First-principles data

| compound | symmetry | system | method | remark | result |
|---|---|---|---|---|---|
| Au2O3Se3S | P1 | - | r²SCAN+rVV10 | - | calculated band gap E_g 0.3 eV |
| Ti2MnPt3 | P4/mmm | - | r²SCAN | - | Drude plasma energy ħΩ_p 3.81 eV; rms band velocity at the Fermi level 4.51 ×10⁵ m/s; electrical resistivity times electron MFP 16.7 ×10⁻¹⁶ Ω m²; min. plasma freq. 3.12 eV; largest principal plasma frequency 4.11 eV; best-axis ρλ 14.7 ×10⁻¹⁶ Ω m² |
| Li₂AcNpF₈ | I4̄, No. 82 | - | r²SCAN shifted to the HSE06 gap | - | energy at which direct absorption first reaches 1 per micrometre 4.15 eV; calculated onset–gap separation (E_onset − E_gap) 0.08 eV; energy at which direct absorption first reaches 10 per micrometre 5.88 eV; 589 nm absorption coefficient due to k-conserving transitions 0.00 per μm; theoretical maximum power conversion efficiency of a 0.5 μm thick solar cell from direct absorption 0.0 % |
| K4CuSi2O7 | P-1 | - | r²SCAN+U | - | AFM ordering temperature (T_N) 1.3 K; T_ord (mean field) 3.5 K; Curie-Weiss temperature θ_CW -3.5 K; total magnon bandwidth W_mag 1.8 meV; max. magnon speed 2.0 km/s; lowest magnon velocity 0.11 km/s |
| Ga2AlB2N5 | Cm | - | HSE06 | - | calculated band gap E_g 3.8 eV |
| Sc4As2SeS | P2/m | - | r²SCAN | - | CIELAB lightness L* 60; a* value -1; CIELAB b* -6; CIELAB chroma C* 6 |
| Cs₄In₂S₅ | P1̄, No. 2 | - | r²SCAN+rVV10 shifted to the HSE06 gap | - | RI (long-wavelength limit) 2.00; ε_∞ 4.01; refractive index at a wavelength of 589 nm 2.08; double refraction at long wavelengths 0.078; birefringence at 589 nm 0.093; constringence 17 |
| NiAl₂Si₂ | Immm, No. 71 | - | r²SCAN | - | EFG tensor eigenvalue V_zz for Ni -0.85 ×10²¹ V/m²; (V_xx − V_yy)/V_zz at the Ni site 0.30; Ni quadrupolar coupling constant C_Q (absolute value) 3.31 MHz; max. NQR freq. (Ni) 1.68 MHz; EFG tensor eigenvalue V_zz for Al 2.20 ×10²¹ V/m²; (V_xx − V_yy)/V_zz at the Al site 0.23 |
| BaS₂ | C2/c, No. 15 | substitutional P on the S site (P_S) | r²SCAN+rVV10 with HSE06 band edges | - | ZPL for capture of a valence-band hole (initial charge state -1) 1.54 eV; relaxation energy for hole capture in charge state -1 0.51 eV; average phonon energy for hole capture in charge state -1 33 meV; HR factor S, lower limit (h⁺ capture, charge state -1) 15.3; classical barrier for nonradiative hole capture in charge state -1 0.52 eV; peak emission energy E_em for hole capture at charge -1 (if radiative) 1.03 eV |
| Y₆PuO₁₂ | R3̄, No. 148 | - | r²SCAN+U | - | atomic volume 14 Å3/atom |
| SiTe₃ | Pnma, No. 62 | - | r²SCAN+rVV10 | - | ΔE_f 0.0 eV per atom |
| Sn₂PtS₅Se | Cm, No. 8 | nanosheet, 2-layer-thick film | r²SCAN+D3(BJ) | doubtful | surface electron affinity (EA) 4.8 eV |